crystal & space group & method & remark & result \\
\hline
Ag$_4$SSe & Amm2 & r²SCAN & doubtful: it relaxed to a cell whose proportions differ from the given one's by over 8% & volume of the unit cell 258.3 Å³; number of formula units Z 2 \\
Ga5Al2P3Sb4 & R3m & PET-OMat-S (machine-learned potential) & - & unit-cell volume (hexagonal axes) 1090 Å³; number of atoms in the cell 42 \\
PtHg & P6$_3$/mmc & r²SCAN & - & cell volume (Z = 2) 83.16 Å³; volume per atom 20.79 Å³ \\
SrWMoO$_7$ & Aem2 & r²SCAN & - & volume of the conventional unit cell 697.2 Å³; number of formula units Z 4 \\
FeTe$_2$ & C2/m & r2SCAN+rVV10 & - & unit-cell volume (18 atoms) 434.7 Å³; volume per atom 24.15 Å³ \\
ZnBeTe2 & P-4m2 & r²SCAN & - & volume of the conventional unit cell (Z = 1) 102.1 Å³ \\
Ga$_4$PAs$_3$ & R3m & GGA-PBE & - & volume of the unit cell (hexagonal axes, 24 atoms) 551.7 Å³ \\
PtAl$_4$Si & R$\bar{3}$m & PET-OMat-S (machine-learned potential) & - & unit-cell volume (hexagonal axes, Z = 3) 320.2 Å³; volume per atom 17.79 Å³ \\